First-principles data

| compound | space group | case | method | remark | result |
|---|---|---|---|---|---|
| wurtzite aluminum nitride | - | Hᵢ–Hf_Al complex | HSE06 hybrid DFT | - | net spin moment (charge +2) 0 μB; net spin moment (charge 0) 0 μB; net spin moment (charge -1) 1 μB |
| monoclinic gallia | - | F_O–F_O complex | HSE06 hybrid DFT | - | net spin moment (charge +2) 0 μB |
| α-quartz silicon dioxide | P3₂21 | C_Si–C_Si complex | HSE06 hybrid DFT | the host may rearrange around C_Si–C_Si(-1) | net spin moment (charge -1) 1 μB |